We ran r2SCAN on Pd2Pt4Cu (#12) and found that its plasma energy is 4.11 eV, its root mean square (RMS) electron velocity on the Fermi surface is 2.76 ×10⁵ m/s, its figure of merit ρ_0λ is 10.0 ×10⁻¹⁶ Ω m², its smallest intraband plasma frequency is 3.63 eV, its maximum Drude plasma frequency is 4.43 eV and its electrical resistivity times electron mean free path (ρ·λ) for transport along the best axis is 8.84 ×10⁻¹⁶ Ω m².

We ran r2SCAN on Sr2Rh2Al3 (#12) and found that its plasma energy is 3.37 eV, its root mean square (RMS) electron velocity on the Fermi surface is 4.89 ×10⁵ m/s, its figure of merit ρ_0λ is 22.4 ×10⁻¹⁶ Ω m², its smallest intraband plasma frequency is 2.51 eV, its maximum Drude plasma frequency is 4.19 eV and its electrical resistivity times electron mean free path (ρ·λ) for transport along the best axis is 16.3 ×10⁻¹⁶ Ω m².

We ran r2SCAN on CePdGa3 (#63) and found that its plasma energy is 3.05 eV, its root mean square (RMS) electron velocity on the Fermi surface is 3.95 ×10⁵ m/s, its figure of merit ρ_0λ is 22.6 ×10⁻¹⁶ Ω m², its smallest intraband plasma frequency is 2.67 eV, its maximum Drude plasma frequency is 3.46 eV and its electrical resistivity times electron mean free path (ρ·λ) for transport along the best axis is 18.0 ×10⁻¹⁶ Ω m².

When PdAu3In (#63) is calculated with r2SCAN, the plasma energy is 6.50 eV, the root mean square (RMS) electron velocity on the Fermi surface is 10.3 ×10⁵ m/s, the figure of merit ρ_0λ is 12.6 ×10⁻¹⁶ Ω m², the smallest intraband plasma frequency is 5.49 eV, the maximum Drude plasma frequency is 7.20 eV and the electrical resistivity times electron mean free path (ρ·λ) for transport along the best axis is 10.5 ×10⁻¹⁶ Ω m².

When Cu4NiSe4 (#121) is calculated with r2SCAN, the plasma energy is 1.87 eV, the root mean square (RMS) electron velocity on the Fermi surface is 2.07 ×10⁵ m/s, the figure of merit ρ_0λ is 31.8 ×10⁻¹⁶ Ω m², the smallest intraband plasma frequency is 1.77 eV, the maximum Drude plasma frequency is 1.92 eV and the electrical resistivity times electron mean free path (ρ·λ) for transport along the best axis is 30.3 ×10⁻¹⁶ Ω m².

When VCo2Pt2 (#63) is calculated with r2SCAN, the plasma energy is 3.70 eV, the root mean square (RMS) electron velocity on the Fermi surface is 3.30 ×10⁵ m/s, the figure of merit ρ_0λ is 13.7 ×10⁻¹⁶ Ω m², the smallest intraband plasma frequency is 2.66 eV, the maximum Drude plasma frequency is 4.26 eV and the electrical resistivity times electron mean free path (ρ·λ) for transport along the best axis is 10.4 ×10⁻¹⁶ Ω m².

We ran r2SCAN on Sc2ZrZn3 (#123) and found that its plasma energy is 3.38 eV, its root mean square (RMS) electron velocity on the Fermi surface is 3.57 ×10⁵ m/s, its figure of merit ρ_0λ is 16.6 ×10⁻¹⁶ Ω m², its smallest intraband plasma frequency is 2.89 eV, its maximum Drude plasma frequency is 3.60 eV and its electrical resistivity times electron mean free path (ρ·λ) for transport along the best axis is 14.9 ×10⁻¹⁶ Ω m².

We ran r2SCAN on ScNi15Ge4 (#123) and found that its plasma energy is 2.11 eV, its root mean square (RMS) electron velocity on the Fermi surface is 1.80 ×10⁵ m/s, its figure of merit ρ_0λ is 23.2 ×10⁻¹⁶ Ω m², its smallest intraband plasma frequency is 1.59 eV, its maximum Drude plasma frequency is 2.33 eV and its electrical resistivity times electron mean free path (ρ·λ) for transport along the best axis is 19.2 ×10⁻¹⁶ Ω m².

When Hf2AuIn (#123) is calculated with r2SCAN, the plasma energy is 4.79 eV, the root mean square (RMS) electron velocity on the Fermi surface is 5.23 ×10⁵ m/s, the figure of merit ρ_0λ is 11.9 ×10⁻¹⁶ Ω m², the smallest intraband plasma frequency is 4.13 eV, the maximum Drude plasma frequency is 5.08 eV and the electrical resistivity times electron mean free path (ρ·λ) for transport along the best axis is 10.1 ×10⁻¹⁶ Ω m².

We ran r2SCAN on PtCuAgAu (P4mm) and found that its plasma energy is 6.84 eV, its root mean square (RMS) electron velocity on the Fermi surface is 9.34 ×10⁵ m/s, its figure of merit ρ_0λ is 10.0 ×10⁻¹⁶ Ω m², its smallest intraband plasma frequency is 6.05 eV, its maximum Drude plasma frequency is 7.21 eV and its electrical resistivity times electron mean free path (ρ·λ) for transport along the best axis is 8.69 ×10⁻¹⁶ Ω m².

We ran r2SCAN on La2Rh3Cu7 (#10) and found that its plasma energy is 3.45 eV, its root mean square (RMS) electron velocity on the Fermi surface is 4.41 ×10⁵ m/s, its figure of merit ρ_0λ is 19.8 ×10⁻¹⁶ Ω m², its smallest intraband plasma frequency is 2.53 eV, its maximum Drude plasma frequency is 4.47 eV and its electrical resistivity times electron mean free path (ρ·λ) for transport along the best axis is 12.6 ×10⁻¹⁶ Ω m².

We ran r2SCAN on CaY (#166) and found that its plasma energy is 2.42 eV, its root mean square (RMS) electron velocity on the Fermi surface is 3.26 ×10⁵ m/s, its figure of merit ρ_0λ is 29.3 ×10⁻¹⁶ Ω m², its smallest intraband plasma frequency is 2.17 eV, its maximum Drude plasma frequency is 2.54 eV and its electrical resistivity times electron mean free path (ρ·λ) for transport along the best axis is 27.1 ×10⁻¹⁶ Ω m².

We ran r2SCAN on Sr2AgGe (P21/m) and found that its plasma energy is 2.36 eV, its root mean square (RMS) electron velocity on the Fermi surface is 3.24 ×10⁵ m/s, its figure of merit ρ_0λ is 30.5 ×10⁻¹⁶ Ω m², its smallest intraband plasma frequency is 1.61 eV, its maximum Drude plasma frequency is 3.02 eV and its electrical resistivity times electron mean free path (ρ·λ) for transport along the best axis is 18.9 ×10⁻¹⁶ Ω m².

We ran r2SCAN on Sc6AsSe5 (#12) and found that its plasma energy is 3.62 eV, its root mean square (RMS) electron velocity on the Fermi surface is 4.59 ×10⁵ m/s, its figure of merit ρ_0λ is 18.4 ×10⁻¹⁶ Ω m², its smallest intraband plasma frequency is 3.02 eV, its maximum Drude plasma frequency is 3.99 eV and its electrical resistivity times electron mean free path (ρ·λ) for transport along the best axis is 15.6 ×10⁻¹⁶ Ω m².

We ran r2SCAN+rVV10 on Sr2YbS3 (#164) and found that its plasma energy is 0.95 eV, its root mean square (RMS) electron velocity on the Fermi surface is 1.63 ×10⁵ m/s, its figure of merit ρ_0λ is 162 ×10⁻¹⁶ Ω m², its smallest intraband plasma frequency is 0.92 eV, its maximum Drude plasma frequency is 0.96 eV and its electrical resistivity times electron mean free path (ρ·λ) for transport along the best axis is 147 ×10⁻¹⁶ Ω m².

We ran r2SCAN on TiNiPd2Pt2 (#26) and found that its plasma energy is 3.13 eV, its root mean square (RMS) electron velocity on the Fermi surface is 3.05 ×10⁵ m/s, its figure of merit ρ_0λ is 18.9 ×10⁻¹⁶ Ω m², its smallest intraband plasma frequency is 2.35 eV, its maximum Drude plasma frequency is 3.93 eV and its electrical resistivity times electron mean free path (ρ·λ) for transport along the best axis is 13.7 ×10⁻¹⁶ Ω m².

We ran r2SCAN on Zr4RuRh3 (#123) and found that its plasma energy is 5.63 eV, its root mean square (RMS) electron velocity on the Fermi surface is 5.11 ×10⁵ m/s, its figure of merit ρ_0λ is 8.33 ×10⁻¹⁶ Ω m², its smallest intraband plasma frequency is 5.57 eV, its maximum Drude plasma frequency is 5.73 eV and its electrical resistivity times electron mean free path (ρ·λ) for transport along the best axis is 8.29 ×10⁻¹⁶ Ω m².

We ran r2SCAN on Mn3Fe5 (Pmm2) and found that its plasma energy is 2.70 eV, its root mean square (RMS) electron velocity on the Fermi surface is 2.02 ×10⁵ m/s, its figure of merit ρ_0λ is 15.9 ×10⁻¹⁶ Ω m², its smallest intraband plasma frequency is 1.20 eV, its maximum Drude plasma frequency is 3.30 eV and its electrical resistivity times electron mean free path (ρ·λ) for transport along the best axis is 11.2 ×10⁻¹⁶ Ω m².

When Sc3Au2Al3 (#189) is calculated with r2SCAN, the plasma energy is 4.11 eV, the root mean square (RMS) electron velocity on the Fermi surface is 5.13 ×10⁵ m/s, the figure of merit ρ_0λ is 15.4 ×10⁻¹⁶ Ω m², the smallest intraband plasma frequency is 3.04 eV, the maximum Drude plasma frequency is 5.67 eV and the electrical resistivity times electron mean free path (ρ·λ) for transport along the best axis is 8.68 ×10⁻¹⁶ Ω m².

We ran r2SCAN on Sr3Pd4Ge4 (I-43m) and found that its plasma energy is 3.46 eV, its root mean square (RMS) electron velocity on the Fermi surface is 4.25 ×10⁵ m/s and its figure of merit ρ_0λ is 18.7 ×10⁻¹⁶ Ω m².

When Mn2FeS4 (Imma) is calculated with r2SCAN, the plasma energy is 1.37 eV, the root mean square (RMS) electron velocity on the Fermi surface is 2.23 ×10⁵ m/s, the figure of merit ρ_0λ is 64.4 ×10⁻¹⁶ Ω m², the smallest intraband plasma frequency is 1.18 eV, the maximum Drude plasma frequency is 1.57 eV and the electrical resistivity times electron mean free path (ρ·λ) for transport along the best axis is 52.2 ×10⁻¹⁶ Ω m².

When CuAu4Zn2Sn (R-3m) is calculated with r2SCAN, the plasma energy is 7.42 eV, the root mean square (RMS) electron velocity on the Fermi surface is 11.1 ×10⁵ m/s, the figure of merit ρ_0λ is 10.4 ×10⁻¹⁶ Ω m², the smallest intraband plasma frequency is 7.39 eV, the maximum Drude plasma frequency is 7.46 eV and the electrical resistivity times electron mean free path (ρ·λ) for transport along the best axis is 10.3 ×10⁻¹⁶ Ω m².

We ran r2SCAN on Sc3MgPt2 (#26) and found that its plasma energy is 1.82 eV, its root mean square (RMS) electron velocity on the Fermi surface is 1.63 ×10⁵ m/s, its figure of merit ρ_0λ is 27.1 ×10⁻¹⁶ Ω m², its smallest intraband plasma frequency is 1.76 eV, its maximum Drude plasma frequency is 1.88 eV and its electrical resistivity times electron mean free path (ρ·λ) for transport along the best axis is 25.1 ×10⁻¹⁶ Ω m².

When Nb4InSiC2 (#187) is calculated with r2SCAN, the plasma energy is 3.50 eV, the root mean square (RMS) electron velocity on the Fermi surface is 4.30 ×10⁵ m/s, the figure of merit ρ_0λ is 19.6 ×10⁻¹⁶ Ω m², the smallest intraband plasma frequency is 2.24 eV, the maximum Drude plasma frequency is 3.98 eV and the electrical resistivity times electron mean free path (ρ·λ) for transport along the best axis is 15.4 ×10⁻¹⁶ Ω m².